Simulation summary

When Na2ZnOTe (space group P4/mmm) is calculated with vdW-DF2, the calculated band gap is 0.00 eV.
When WO3 (tungsten trioxide) (space group Aea2) (temperature: 300) is calculated with DFT-r2SCAN, the lattice thermal conductivity along c at 300 K by the Boltzmann equation in r2SCAN is 2.98 W/(m K).
We ran MEAM (force field) on Mn5Fe2Ni7 (space group P4/mmm) (+2.4% isotropic strain within the (001) plane) and found that its volume is 11.8 Å³ per atom.
We ran r2SCAN+rVV10 on a-IGZO (In:Zn:Ga = 38:36:26) (remark: a learned potential made the glass) and found that its mean Born charge (Ga) is 2.90 e, its mean Born charge (In) is 3.21 e, its mean Born charge (O) is -2.08 e and its mean Born charge (Zn) is 2.12 e.